Simulation summary

r²SCAN+D4 predicts that the yttrium chloride YCl (No. 166) has a conventional cell volume (hexagonal axes) of 337.2 Å³ and a number of formula units Z of 6. PBE gives Y2InN3 (Immm) a conventional cell volume (12 atoms) of 170.7 Å³.